hybrid DFT (HSE06) predicts that LaBiOTe₂ (P4/nmm, #129) has a computed band gap energy Eg of the free-standing monolayer of 0.96 eV.
r2SCAN+U predicts that PbFeO(BO₃) (Pnma, #62) (temperature: 300 K) has an intragrain lattice thermal conductivity along a for a grain size of 100 nm of 1.6 W/m·K, a lattice thermal conductivity along the b axis within a single 100 nm grain of 3.0 W/m·K and a c-axis lattice thermal conductivity of a single 100 nm grain of 2.0 W/m·K.
DFT (r2SCAN) predicts that Sr₂RhAl₂ (R3̄m, #166) has a net magnetization of 0.0 μB/atom.
BEEF-vdW gives LaPtAs (I41md) a density of electronic states g(E) within roughly 0.2 eV on either side of the Fermi level of 0.499 states/eV per atom, a Hill shear modulus of 35.30 GPa, a Hill-averaged Young's modulus of 94.69 GPa, an elastic stiffness c11 of 143.3 GPa, an elastic stiffness c12 of 71.51 GPa and an elastic stiffness c13 of 72.91 GPa.
r2SCAN+rVV10 predicts that C₁₆H₁₀BrN₄O₃Re (P1̄, #2) has a number of electrons in occupied 2p states per N atom of 3.2, a DOS-weighted average of E − E_VBM over occupied N 2p states of -5.76 eV, a number of electrons in occupied 1s states per H atom of 0.7, a DOS-weighted average of E − E_VBM over occupied H 1s states of -6.52 eV, a number of electrons in occupied 4p states per Br atom of 5.6 and a DOS-weighted average of E − E_VBM over occupied Br 4p states of -1.41 eV.
DFT (r2SCAN) gives CrMnPt₆ (P4/mmm, #123) ((110) biaxial strain, ε = -1%) a density of electronic states g(E) within roughly 0.2 eV on either side of the Fermi level of 1.056 states/eV per atom, a spin polarisation near the Fermi level of 42.11 %, a largest atomic spin magnetic moment of 4.064 μ_B and a mean in-plane normal stress in the tension-positive convention of -3.629 GPa.
r2SCAN with HSE06 band edges gives a Zrᵢ center in SrZrF₆ (Cmme, #67) (remark: further charges may be stable) a (4+/3+) level relative to the valence band maximum of 4.37 eV, a (4+/3+) level's depth below the conduction band minimum of 4.36 eV, a (3+/2+) level relative to the valence band maximum of 5.18 eV, a (3+/2+) level's depth below the conduction band minimum of 3.54 eV, a (2+/1+) level relative to the valence band maximum of 7.10 eV and a (2+/1+) level's depth below the conduction band minimum of 1.62 eV.
r2SCAN + spin-orbit coupling predicts that hexagonal CoSe has a m_orb(Co) for M ∥ c of 0.064 μ_B and an orbital moment μL of Co for spins parallel to the a axis of 0.056 μ_B.
r2SCAN+rVV10 predicts that W₂MoSe₂S₄ (P6̄m2, #187) has an effective mass of electrons of 0.46 m_e.
hybrid DFT (HSE06) gives a Ga_Hf center in melt-quenched amorphous O₆₆.₆₇Hf₃₃.₃₃ (remark: this method missed its lab check; a learned potential made the glass) a trap level σ over sites (vertical transition 0 → -1, energies from Ev) of 0.23 eV, a trap level σ over sites (vertical transition -2 → -1, energies from Ev) of 0.51 eV, a trap level σ over sites (vertical transition -2 → -3, energies from Ev) of 0.43 eV and a trap level σ over sites (vertical transition -3 → -2, energies from Ev) of 0.46 eV.
DFT (r2SCAN) gives Ba₄MgSi₂N₆ (011) (Fddd, #70) (outermost layer Ba, subsurface Ba and N, from the bulk band edges) a surface ionization potential of 1.9 eV.
DFT (r2SCAN) predicts that ordered Ba₁.₅Sr₀.₅CaMoO₆ (P4̄m2, #115) has a n (E ⊥ c) of 2.099 and a nc of 2.099.
r2SCAN+rVV10 predicts that melt-quenched amorphous Si₂₅As₇Sb₁₀Se₅₈ (at.%) (remark: a learned potential made the glass; its conductivities tend to be high) has a Cahill-Watson-Pohl minimum thermal conductivity at T = 300 K of 0.26 W/m·K, a high-temperature limit of the Cahill-Pohl minimum thermal conductivity of 0.27 W/m·K, a longitudinal acoustic (LA) sound velocity vLA of 2.25 km/s and a transverse sound velocity of 1.22 km/s.
r2SCAN+rVV10 predicts that Pm-3m NbIr3(100) on F-43m ZnTe(100) (remark: this method failed a lab check: work of separation) has an interfacial work of separation of 2.59 J m-2.
DD-RSH-CAM predicts that ordered Bi₂Te₂Se₀.₅S₀.₅ (P2/m, #10) has a computed electronic band gap of 0.6 eV.
DFT (r2SCAN) predicts that LaNiAl (Pnma) has a CIE L* of 78, an a* coordinate in CIELAB color space of 2, a yellowness (b*) of -2 and a colour coordinate C* (CIELAB) of 3.
HISS predicts that AgZnVO₄ (I4̄, #82) has a computed electronic band gap of 4.8 eV.
DFT (r2SCAN) predicts that CoIrAl2 (Fm-3m) has a shortest Co–Al bond length of 2.54 Å and a shortest Ir–Al bond length of 2.54 Å.
HSE12 predicts that a (100)-cut slab of SrMnSi (thickness ≈ 10 Å, indices referred to the ordered cell, Ca substituted for the outermost Sr) (remark: doubtful) has a vacuum work function of 3.4 eV.
r2SCAN+rVV10 predicts that a film of ThRh₃(110) on Pt₂Si(112) has an interfacial work of separation of 4.36 J m-2, a smallest cross-interface atomic separation of 2.34 Å and a work function of the film minus that of the substrate of -0.975 eV.
DFT (r2SCAN) predicts that Ta₂WCr (P4/mmm, #123) has an electric field gradient (EFG) Vzz at tungsten nuclei of 1.57 ×10²¹ V/m², a (Vxx − Vyy)/Vzz at the W site of 0.00, an electric field gradient (EFG) Vzz at chromium nuclei of -0.50 ×10²¹ V/m², a (Vxx − Vyy)/Vzz at the Cr site of 0.00, an absolute value of the nuclear quadrupole coupling constant of chromium of 1.80 MHz and a highest Cr NQR frequency of 0.898 MHz.
DFT (r2SCAN) gives KPb₂Cl₅ (P2₁/c, #14) (remark: it relaxed far from the starting structure) an elastic stiffness c33 of 39.9 GPa, an elastic stiffness c44 of 12.6 GPa and an elastic stiffness c66 of 15.1 GPa.
DFT (r2SCAN) gives BaNi2SbAs (I4mm) an ε1 at 633 nm of -0.03 and an imaginary part of the dielectric function at 633 nm of 8.8.
hybrid DFT (HSE06) predicts that Al₂Te₃ (Cc, #9) has a computed electronic band gap of 2.1 eV. Measurements on Al2Te3 (hexagonal, P63mc) find a band gap of 2.3 eV.
DFT (r2SCAN) predicts that V4Ru3Co (P4/mmm) has a computed electronic band gap of 0.0 eV.
DFT (r2SCAN) gives LuY3S4 (C2/m) a Lu-5d N(EF) per eV per Lu atom of 0.58, a Lu-4f N(EF) per eV per Lu atom of 0.003, an Y-4d N(EF) per eV per Y atom of 0.76 and a S-3p N(EF) per eV per S atom of 0.076.
DFT (PBEsol) gives NiPt₃Te₄ (Fmmm, #69) a volume per atom of 25 Å³/atom.
r2SCAN+rVV10 with HSE06 band edges gives a Va_Cs center in Cs₂TeI₆ (Fm3̄m, #225) (remark: further charges may be stable) a (0/1-) level relative to the valence band maximum of 0.44 eV and a (0/1-) level's depth below the conduction band minimum of 1.33 eV.
GAM gives a Zn_Al center in YCu₂Al₃ (P6/mmm, #191) (site fraction 1/18) (remark: doubtful: it includes the strain energy of another functional's geometry) a substitutional energy of 0.0 eV.
DFT (PBEsol) predicts that PdIn₂ (I4/mcm, #140) ((100) biaxial strain, ε = +1.6%) (remark: doubtful) has an energy relative to the unstrained structure of 3.926 meV/atom.
DFT (PBEsol) gives chalcopyrite-type ZnGeP₂ ((110) biaxial strain, ε = +1%) a lowest zone-centre optic mode frequency (negative when imaginary) of 94.54 cm-1.
PET-MAD-S 1.6 (machine-learned potential) gives Li₂HgSiSe₂Te₂ (Fmm2, #42) a volume per atom of 27 Å³/atom.